First-principles data

r2SCAN+rVV10 predicts that Cs₃GaS₃ (space group No. 12) has a unit cell volume (Z = 4) of 957.3 Å³. PBEsol predicts that MnCoNi2B2 (space group Fmm2) has a unit cell volume of 205.3 Å³ and a number of formula units Z of 4. HSE06 predicts that LiNbOsSn (space group No. 216) has a unit cell volume (Z = 4) of 250.1 Å³. PBEsol gives wurtzite GaP (space group No. 186) a unit cell volume of 80.25 Å³ and a number of atoms in the cell of 4. vdW-DF3-opt2 gives PtAuAgZn (space group No. 99) a unit cell volume of 63.15 Å³ and a number of formula units Z of 1. r2SCAN gives LaMg6Si2 (space group P4/mmm) a unit cell volume (9 atoms) of 197.8 Å³. r2SCAN predicts that DyNiAl₄ (space group No. 63) has a unit cell volume of 406.8 Å³ and a number of formula units Z of 4. HSE12s predicts that Hg₂Zn₄SeTe₅ (space group No. 156) has a unit cell volume (12 atoms) of 359.7 Å³. PBE predicts that A15 V₃Al has a unit cell volume (Z = 2) of 111.0 Å³. PET-OMat-S (machine-learned potential) predicts that Y₂Ni₈SiGe (space group No. 71) has a unit cell volume of 331.3 Å³ and a number of formula units Z of 2. MACE-MPA-0 (machine-learned potential) predicts that Cd₄SSe₃ (space group No. 38) has a unit cell volume of 467.6 Å³ and a number of formula units Z of 2. LDA predicts that half-Heusler TiPtGe (space group No. 216) has a unit cell volume (Z = 4) of 202.5 Å³. N12 gives Ga₅P₄Sb (space group No. 119) a unit cell volume of 427.1 Å³ and a number of formula units Z of 2. PET-OMat-S (machine-learned potential) predicts that Ta₄CuGa (space group No. 97) has a unit cell volume (Z = 2) of 199.2 Å³. HSEsol gives Hf₃ScBi₂As₂ (space group No. 156) a unit cell volume (8 atoms) of 175.7 Å³. rSCAN gives zinc-blende ZnSe (space group F-43m) a unit cell volume (8 atoms) of 180.9 Å³ and a volume per atom of 22.61 Å³. PBEsol gives SrRu₂S₆ (space group No. 162) a unit cell volume of 166.4 Å³ and a number of formula units Z of 1. r2SCAN predicts that GaBAs₂ (space group No. 115) has a unit cell volume (Z = 1) of 71.88 Å³. Stillinger-Weber (force field) predicts that type-VIII clathrate Si has a unit cell volume of 1037 Å³ and a number of atoms in the cell of 46. r2SCAN predicts that Li₃Mg₄Ni (space group No. 123) has a unit cell volume of 145.8 Å³ and a number of formula units Z of 1. r2SCAN predicts that NpTaO6 (space group C2/m) has a unit cell volume of 239.7 Å³ and a number of atoms in the cell of 16. SevenNet-l3i5 (machine-learned potential) gives MnCoPd₃Fe₃ (space group No. 25) a unit cell volume of 108.3 Å³ and a number of atoms in the cell of 8. PET-OMat-S (machine-learned potential) gives KLiTiN₂ (space group No. 115) a unit cell volume of 77.87 Å³ and a number of formula units Z of 1. r2SCAN predicts that Ta₄CoAs (space group No. 97) has a unit cell volume (12 atoms) of 191.4 Å³.